| crystal | space group | theory | atomic volume [Å^3/atom] |
|---|---|---|---|
| Ru3MoSc2 | Cmmm, No. 65 | r²SCAN | 15.7 |